Calculated properties

When ZnMnTeO6 (P-31c) is calculated with Boltzmann equation in r2SCAN+U, the coherence fraction κC/κL at 300 K (r2SCAN+U, BTE) is 3.42 % and the mode-averaged phonon linewidth normalized by frequency at 300 K in r2SCAN with a Hubbard U correction is 1.4 %.